Mg3SeO6 in R-3, T = 300 K
functional: DFT-r2SCAN
median mean free path Λ of thermal energy carriers: 50 nm
median group velocity of heat-carrying phonons: 4.6 km/s
median phonon scattering time for heat-carrying modes: 10 ps

OsSe2 (osmium diselenide) in Pa-3, (111)-oriented surface
functional: DFT-r2SCAN
surface energy per unit area: 1.54 J m-2

Y2MoO6 in I41/acd
functional: DFT-r2SCAN
vib. free energy (50 K): 67 meV atom⁻¹
vib. free energy (100 K): 65 meV atom⁻¹
vib. free energy (200 K): 56 meV atom⁻¹
vib. free energy (298 K): 38 meV atom⁻¹
vib. free energy (600 K): -51 meV atom⁻¹
vib. free energy (1000 K): -223 meV atom⁻¹

Pd4Ag3Zn2 in C2/m
functional: DFT-r2SCAN
average interband contribution to Im(ε) in the 800–2500 nm range: 19

Ce3Ni2B2N3 in I4/mmm
functional: DFT-r2SCAN
net magnetization: 0.18 μB/atom

Zr6RuIn in R-3
functional: optB88-vdW
density of electronic states g(E) within roughly 0.4 eV on either side of the Fermi level: 1.006 states/eV per atom

BaY2O4 (barium yttrium oxide) in Pnma, oxygen vacancy (VO), 4c site (0.07, 0.25, 0.57)
functional: DD-RSH-CAM
remark: further charges may be stable
photoluminescence linewidth at room temperature for recombination of a valence-band hole with the defect in charge state +1: 0.59 eV

MgB2O4 (magnesium metaborate) in Pbcn
functional: DFT-r2SCAN
root-mean-square displacement of Mg along one axis at 0 K: 0.057 Å
root-mean-square displacement of B along one axis at 0 K: 0.054 Å
root-mean-square displacement of O along one axis at 0 K: 0.058 Å

BaZnBi2 in I4/mmm, (101) surface, ending in Bi over Zn
functional: r2SCAN+rVV10
WF: 3.32 eV

P63/mmc Hf(10-10) on Fm-3m YN(100)
functional: r2SCAN+rVV10
remark: this method failed a lab check: work of separation
ideal work of separation (W_sep): 2.09 J m-2

Ag2HgSiSe2S2 in Fmm2, selenium vacancy (VSe), at the defect's most favorable μ limit
functional: r2SCAN with HSE06 band edges
remark: further charges may be stable
defect formation energy at mid-gap: 1.27 eV

Mn5S8 in C2/m
functional: DFT-r2SCAN
remark: metallic, and in good metals electrons carry most of the heat
B/G ratio: 1.51
longitudinal wave speed c_L: 4.59 km/s
shear-wave speed c_s: 2.72 km/s
average acoustic velocity: 3.01 km/s
Debye temperature: 340 K
minimum lattice thermal conductivity: 0.80 W m-1 K-1